crystal & space group & method & remark & excess enthalpy over a mechanical mixture of P312 HfZrTiS₆ and P312 HfZrTiTe₆ [meV per atom] \\
\hline
Hf1 S1 Te5 Ti1 Zr1 & P1, #1 & r2SCAN+rVV10 & doubtful: it includes the strain energy of another functional's geometry & 11.19 \\